Computed values

compound; space group; theory; field gradient Vzz (Na) [×10²¹ V/m²]; field gradient's asymmetry (Na); quadrupole coupling size (Na) [MHz]; highest NQR line (Na) [MHz]; field gradient Vzz (In) [×10²¹ V/m²]; field gradient's asymmetry (In)
NaInTiCl6; P312; r²SCAN+U+rVV10; 0.30; 0.00; 0.754; 0.377; -0.173; 0.00